| Compound | Space group | Method | Result |
|---|---|---|---|
| NiRhSi | P4/nmm | r2SCAN | shear modulus 79.1 GPa; Young's modulus 214 GPa; Poisson ratio 0.35; density 8.71 g/cm³; hydrostatic bulk modulus 235 GPa; universal anisotropy index 1.3 |
| cubic Sc2O3(100)/ferroelectric orthorhombic ZrO2(100) interface | - | r2SCAN+rVV10 with HSE06 band edges | valence offset (film less substrate) 0.34 eV; conduction offset (film less substrate) 0.53 eV |
| LaY2Mg3Rh2Pt | Amm2 | r2SCAN | mean Bader charge (La) 1.23 e; mean Bader charge (Y) 1.59 e; mean Bader charge (Mg) 1.40 e; mean Bader charge (Rh) -2.59 e; mean Bader charge (Pt) -3.44 e |
| C3H4N8O4 | P-1, No. 2 | r2SCAN+rVV10 shifted to the HSE06 gap | onset of direct absorption at 1 per μm 4.41 eV; calculated onset above band gap 0.12 eV; onset of direct absorption at 10 per μm 4.52 eV; direct absorption at 589 nm 0.00 per μm; efficiency of an ideal solar cell 0.5 μm thick by direct absorption 0.0 % |
| CaCo5As3 | Cmcm | r2SCAN | field gradient Vzz (Ca) 0.15 ×10²¹ V/m²; field gradient's asymmetry (Ca) 0.20; quadrupole coupling size (Ca) 0.145 MHz; highest NQR line (Ca) 0.031 MHz |
| PX-phase lead titanium oxide | - | HSEsol | calculated smallest direct gap 3.445 eV |
| SrGeN2 | I-42d, No. 122 | r2SCAN | bulk modulus 121 GPa |
| Mn5(HAsO4)2(AsO4)2·4H2O | C2/c, No. 15 | r2SCAN+U | electrons per atom (filled shells, Mn 3d) 5.2; band centre from the valence band top (filled shells, Mn 3d) -2.18 eV; electrons per atom (filled shells, H 1s) 0.4; band centre from the valence band top (filled shells, H 1s) -8.39 eV; electrons per atom (filled shells, As 4s) 0.5; band centre from the valence band top (filled shells, As 4s) -9.87 eV |